Simulation summary

r2SCAN gives Nb₃Co₂Al₃ [P6̄2m] a cell volume V (Z = 1) of 123.1 Å³.
MACE-MPA-0+D3(BJ) (machine-learned potential) gives Hg₂SnGeAs₂P₂ [C2] a cell volume V of 401.3 Å³ and a number of formula units Z of 2.
vdW-DF-C09 gives nickel arsenide sulfide [Immm] a cell volume V of 194.9 Å³, a number of atoms in the cell of 12 and a volume per atom of 16.24 Å³.
r2SCAN gives Na5LiC6 [Imm2] a cell volume V of 400.5 Å³ and a number of atoms in the cell of 24.
r2SCAN predicts that Cu₅Al [P6̄2m] has a cell volume V (Z = 1) of 71.04 Å³.
r2SCAN gives Ca₂MgAu₂ [Immm] a cell volume V (Z = 2) of 243.9 Å³.
r2SCAN predicts that Pt₃Cu₂ [P3̄m1] has a cell volume V (5 atoms) of 70.00 Å³.
PBE gives nickel [Fm3̄m] a cell volume V of 43.54 Å³, a number of atoms in the cell of 4 and a volume per atom of 10.89 Å³.
PBEsol gives MnIrSi₃ [Pbcn] a cell volume V of 519.6 Å³ and a number of atoms in the cell of 40.
r2SCAN+rVV10 predicts that In₂Sc₂Ni [Fmmm] (remark: doubtful: the k-mesh, or the interpolation on it, may be too coarse) has a cell volume V of 400.2 Å³, a number of atoms in the cell of 20 and a volume per atom of 20.01 Å³.
PET-OMat-S (machine-learned potential) gives Cd₂SeS [P4̄m2] a cell volume V of 111.9 Å³ and a number of formula units Z of 1.
PBE gives Tl₂InGaSe₄ [I4̄2m] a cell volume V of 460.1 Å³ and a number of atoms in the cell of 16.
HSE12s predicts that kesterite CZSiS has a cell volume V (Z = 2) of 295.1 Å³.
HSE06+D3 gives zinc-blende aluminum monophosphide a cell volume V (Z = 4) of 159.3 Å³.
r2SCAN+rVV10 gives MgSnO₂(OH)₂ [P1] a cell volume V (Z = 2) of 158.9 Å³ and a volume per atom of 9.930 Å³.
r2SCAN predicts that RbZn₄As₃ [P4/mmm] has a cell volume V of 179.4 Å³ and a number of atoms in the cell of 8.
r2SCAN predicts that TaNi2Al2Ge [I4/mmm] has a cell volume V (Z = 4) of 319.5 Å³.
HSE06 gives AgBSe2 [C2/m] a cell volume V (16 atoms) of 331.4 Å³ and a volume per atom of 20.71 Å³.
PBEsol predicts that BaSrMg₁₂Zn₈ [P6̄m2] has a cell volume V (22 atoms) of 464.5 Å³.
HSE06 predicts that Sn4GeSi3 [Cm] has a cell volume V of 440.2 Å³ and a number of atoms in the cell of 16.
PBEsol predicts that TaNbSi2 [R-3m] has a cell volume V (hexagonal axes, 12 atoms) of 199.5 Å³.
rev-vdW-DF2 predicts that SnTe2 [P63mc] has a cell volume V (6 atoms) of 188.5 Å³ and a volume per atom of 31.41 Å³.
LDA gives CuAu-type copper indium disulfide a cell volume V of 81.22 Å³ and a number of atoms in the cell of 4.
r2SCAN predicts that Y₃CuAl₃Sn₂ [P6̄2m] has a cell volume V (9 atoms) of 196.3 Å³.
PET-OMat-S (machine-learned potential) predicts that HfTaV4 [F-43m] has a cell volume V of 376.3 Å³ and a number of atoms in the cell of 24.
PBEsol gives ScVO₃ [Pnma] a cell volume V (20 atoms) of 198.8 Å³.
rev-vdW-DF2 gives Mo₃VSe₄Te₄ [Pm] a cell volume V (Z = 1) of 274.9 Å³.
r2SCAN predicts that TaMoSi [Pnma] has a cell volume V (12 atoms) of 184.4 Å³ and a volume per atom of 15.37 Å³.
r2SCAN+U gives CaNiCrO(PO₄)₂ [Pnma] a cell volume V of 663.6 Å³ and a number of formula units Z of 4.
AM05 gives Ti₃Mo₃C₄Si₂ [P3m1] a cell volume V of 140.2 Å³, a number of formula units Z of 1 and a volume per atom of 11.69 Å³.
r2SCAN gives GeSi₂O₂ [P222₁] a cell volume V (Z = 12) of 997.2 Å³.
PBEsol predicts that B₇As₃Sb₄ [R3] has a cell volume V (hexagonal axes) of 670.9 Å³ and a number of formula units Z of 3.